## Tl<sub>2</sub>Pt<sub>2</sub>O<sub>7</sub> (Fd-3m, No. 227)
HSE06 results
N<sub>v</sub>*K* (electrons, HSE06): 0.9
minimum eigenvalue of the electron effective mass tensor at the HSE06 level: 0.47 m_e
HSE06 electron effective mass along the heaviest direction: 0.47 m_e
HSE06 minimum direct CB1–CB2 splitting near the CBM: 1.44 eV
assured electron complexity factor (HSE06): 0.9
assured HSE06 electron DOS effective mass: 0.45 m_e

## TaPd<sub>2</sub>Cu (I4/mmm, No. 139)
HISS results
density of states within about 0.4 eV of the Fermi energy: 0.402 states/eV per atom

## ordered InAs<sub>0.25</sub>P<sub>0.75</sub> (Amm2, No. 38), N<sub>P</sub> center, defect at 4d (0, 0.25, 0.62), synthesis conditions under which it forms most readily
r²SCAN+rVV10 with HSE06 band edges results
formation energy for E<sub>F</sub> in the middle of the band gap: 1.56 eV

## CdI2-type SiS<sub>2</sub>, T = 600 K
r²SCAN+rVV10 results
50% quantile of the κ<sub>L</sub>-weighted phonon frequency distribution for a 100 nm grain size: 155 1/cm
90% quantile of the κ<sub>L</sub>-weighted phonon frequency distribution for a 100 nm grain size: 307 1/cm

## a-Si<sub>2</sub>Ta<sub>2</sub>O<sub>9</sub>/Ge gate stack
r²SCAN results
remark: a learned potential made the glass; this method failed its lab check
ρ (insulator): 4.570 g/cm^3
ion-clamped dielectric constant of the insulator: 2.940

## TaTiNb<sub>4</sub>Si<sub>4</sub> (P4/m, No. 83), (001) plane strained biaxially by +1%
SOGGA results
mean atomic volume: 15.5 Å³ per atom

## Mg4PtAu3 (P4/mmm)
r²SCAN results
average partial charge on magnesium by Bader partitioning: 1.62 e
average partial charge on platinum by Bader partitioning: -1.83 e
average partial charge on gold by Bader partitioning: -1.56 e

## KCN (Pmmn, No. 59), p-type transport
r²SCAN+SOC results
Seebeck coefficient α for a doping density of 1e+18/cm³ at 600 K: 774 μV/K
Seebeck coefficient α for a doping density of 1e+19/cm³ at 600 K: 575 μV/K
Seebeck coefficient α for a doping density of 1e+20/cm³ at 600 K: 378 μV/K
Seebeck coefficient α for a doping density of 1e+21/cm³ at 600 K: 195 μV/K

## LuSbO4 (I41/amd)
N12 results
strong-absorption edge at α = 10 × 10⁴ cm⁻¹: 3.562 eV
R(589 nm): 13.42 %
589 nm refractive index: 2.156
extinction coefficient at 589 nm: 0.000
193 nm refractive index: 2.326
extinction coefficient at 193 nm: 0.680

## Y<sub>3</sub>Pt<sub>2</sub>Ga<sub>9</sub> (Immm, No. 71)
r²SCAN results
K<sub>0</sub>: 99 GPa

## Fr<sub>2</sub>ZrW<sub>3</sub>O<sub>12</sub> (C2, No. 5), V<sub>W</sub> center, 2b site (0, 0.48, 0.5)
r²SCAN with HSE06 band edges results
remark: further charges may be stable
number of unpaired spins in charge state -1: 1
number of unpaired spins in charge state -4: 0.00
number of unpaired spins in charge state -6: 0.00

## Mn<sub>3</sub>PtN antiperovskite
r²SCAN results
zz component of the Mn electric-field-gradient tensor in its principal axis system: -7.73 ×10²¹ V/m²
asymmetry parameter of the electric field gradient at Mn: 0.00
absolute value of the nuclear quadrupole coupling constant of manganese: 61.7 MHz
highest NQR transition frequency for Mn: 18.5 MHz
zz component of the N electric-field-gradient tensor in its principal axis system: -0.92 ×10²¹ V/m²
asymmetry parameter of the electric field gradient at N: 0.00

## MnIrS<sub>3</sub> (R-3, No. 148), T = 300 K
r²SCAN results
third-order anharmonic force in classically sampled thermal configurations as a percent of the harmonic force: 16
percent of heat-carrying phonon scattering due to four-phonon processes: 4
tunnelling contribution as a percentage of thermal conductivity: 2

## SrCaPd<sub>4</sub>Ge<sub>2</sub> (P-6m2, No. 187)
r²SCAN results
first-neighbor distance r(Pd–Ge): 2.57 angstrom
first-neighbor distance r(Ca–Pd): 2.95 angstrom
first-neighbor distance r(Sr–Pd): 3.17 angstrom

## C15 ZrFe<sub>2</sub> (Fd-3m, No. 227)
r²SCAN+rVV10 results
theoretical VBM–CBM gap: 0.00 eV

## Ra2SrOsO6 (I4/m)
r²SCAN results
electron occupation of the 5d subshell per osmium atom: 5.0
band center ε_5d − E<sub>F</sub> of occupied Os states: -5.33 eV
electron occupation of the 2p subshell per oxygen atom: 5.1
band center ε_2p − E<sub>F</sub> of occupied O states: -3.37 eV